Simulation summary

With r²SCAN, we obtain for cubic Cs$_{2}$NpO$_{6}$Sr [No. 225] an E above hull of 95 meV per atom, a cohesive energy of the solid of 4.90 eV per atom, a DOS at the Fermi level of 1.06 per eV per atom, an unrenormalised electronic heat capacity coefficient of 25.1 mJ/(mol K²), a theoretical density of 6.17 g/cc and a ΔH$_{f}$ (incl. SOC) of -2.515 eV per atom.
Calculations on tetragonal Ba$_{4}$In$_{2}$N [No. 141] with r²SCAN yield an E above hull of 21 meV per atom, a cohesive energy of the solid of 3.11 eV per atom, a DOS at the Fermi level of 0.55 per eV per atom, an unrenormalised electronic heat capacity coefficient of 9.17 mJ/(mol K²) and a theoretical density of 5.43 g/cc.
With r²SCAN, we obtain for orthorhombic CuNi$_{2}$Pt$_{2}$ [No. 71] an E above hull of 94 meV per atom, a cohesive energy of the solid of 4.95 eV per atom, a DOS at the Fermi level of 0.75 per eV per atom, an unrenormalised electronic heat capacity coefficient of 8.80 mJ/(mol K²), a theoretical density of 14.66 g/cc and a ΔH$_{f}$ (incl. SOC) of -0.037 eV per atom.
Calculations on Nb2RuSi2 [C2/m] with r²SCAN yield an E above hull of 57 meV per atom, a cohesive energy of the solid of 6.36 eV per atom, a DOS at the Fermi level of 0.39 per eV per atom, an unrenormalised electronic heat capacity coefficient of 4.55 mJ/(mol K²) and a theoretical density of 7.51 g/cc.
Calculations on orthorhombic IrSiY [No. 62] with r²SCAN yield an E above hull of 0.0 meV per atom, a cohesive energy of the solid of 6.45 eV per atom, a DOS at the Fermi level of 0.33 per eV per atom, an unrenormalised electronic heat capacity coefficient of 2.34 mJ/(mol K²), a theoretical density of 9.56 g/cc and a ΔH$_{f}$ (incl. SOC) of -1.136 eV per atom.
Calculations on Ba4IrI2Br [P2/m] with r2SCAN+rVV10 yield an E above hull of 18 meV per atom, a cohesive energy of the solid of 3.98 eV per atom, a DOS at the Fermi level of 0.57 per eV per atom, an unrenormalised electronic heat capacity coefficient of 10.80 mJ/(mol K²), a theoretical density of 5.66 g/cc and a ΔH$_{f}$ (incl. SOC) of -1.353 eV per atom.
Calculations on YMo2Ge2C [P4/mmm] with r²SCAN yield an E above hull of 79 meV per atom, a cohesive energy of the solid of 5.50 eV per atom, a DOS at the Fermi level of 0.49 per eV per atom, an unrenormalised electronic heat capacity coefficient of 6.90 mJ/(mol K²) and a theoretical density of 7.46 g/cc.
Calculations on orthorhombic Ca$_{5}$MgZn$_{6}$ [No. 71] with r²SCAN yield an E above hull of 66 meV per atom, a cohesive energy of the solid of 1.94 eV per atom, a DOS at the Fermi level of 0.60 per eV per atom, an unrenormalised electronic heat capacity coefficient of 17.0 mJ/(mol K²) and a theoretical density of 3.70 g/cc.
Calculations on tetragonal CuIrZn$_{2}$ [No. 139] with r²SCAN yield an E above hull of 22 meV per atom, a cohesive energy of the solid of 3.70 eV per atom, a DOS at the Fermi level of 0.26 per eV per atom, an unrenormalised electronic heat capacity coefficient of 2.44 mJ/(mol K²), a theoretical density of 12.26 g/cc and a ΔH$_{f}$ (incl. SOC) of -0.197 eV per atom.
With r²SCAN, we obtain for Tm3Fe4Ge4 [Immm] an E above hull of 26 meV per atom, a DOS at the Fermi level of 0.55 per eV per atom, an unrenormalised electronic heat capacity coefficient of 14.3 mJ/(mol K²), a theoretical density of 9.01 g/cc and a total magnetization excluding 4f moments of 0.00 μB per formula unit.
Calculations on monoclinic Pd$_{2}$Sc$_{2}$Si [No. 15] with r²SCAN yield an E above hull of 51 meV per atom, a cohesive energy of the solid of 5.10 eV per atom, a DOS at the Fermi level of 0.46 per eV per atom, an unrenormalised electronic heat capacity coefficient of 5.45 mJ/(mol K²) and a theoretical density of 6.35 g/cc.
Calculations on Ca5Ir2Bi [I4/mcm] with r²SCAN yield an E above hull of 3 meV per atom, a cohesive energy of the solid of 3.98 eV per atom, a DOS at the Fermi level of 0.40 per eV per atom, an unrenormalised electronic heat capacity coefficient of 7.60 mJ/(mol K²), a theoretical density of 5.95 g/cc and a ΔH$_{f}$ (incl. SOC) of -0.581 eV per atom.